Calculated properties

compound  symmetry  case  functional  remark  result
YSiSe3  P21/c  vacancy on the silicon sublattice, in the growth environment that most promotes this defect  r²SCAN with HSE06 band edges  further charges may be stable  formation energy with Fermi level at valence band top (charge +2) 2.40 eV; formation energy with Fermi level at valence band top (charge +1) 1.69 eV; formation energy with Fermi level at valence band top (charge 0) 2.05 eV; formation energy with Fermi level at valence band top (charge -1) 3.29 eV; formation energy with Fermi level at valence band top (charge -2) 4.23 eV; formation energy with Fermi level at valence band top (charge -3) 6.58 eV
Bi2O2(SeO4)  Ccce  lead on the bismuth site, atomic chemical potentials pinned by the products of host decomposition  r²SCAN with HSE06 band edges  further charges may be stable  formation energy with Fermi level at valence band top (charge -1) 2.38 eV
DyAl3Cl12 (dysprosium aluminum chloride)  P3112  silicon on the aluminum site, 6c site (0.03, 0.44, 0.27), most favorable growth conditions for this defect  r²SCAN+rVV10 with HSE06 band edges  further charges may be stable  formation energy with Fermi level at valence band top (charge +1) -2.18 eV; formation energy with Fermi level at valence band top (charge 0) 1.71 eV; formation energy with Fermi level at valence band top (charge -1) 5.58 eV
HgCd2Se2S  Cmc21  lithium on the mercury site, in the growth environment that most promotes this defect  r²SCAN+rVV10 with HSE06 band edges  -  formation energy with Fermi level at valence band top (charge +1) 1.56 eV; formation energy with Fermi level at valence band top (charge 0) 0.87 eV; formation energy with Fermi level at valence band top (charge -1) 0.91 eV